First-principles data

[MACE-MPA-0 (machine-learned potential)] SnZn₄Ge₃O₁₂ (space group Cm): conventional cell volume = 617.1 Å³, number of formula units Z = 2, volume per atom = 15.43 Å³
[r²SCAN+rVV10] 2H-tungsten ditelluride: volume of the unit cell (Z = 2) = 155.0 Å³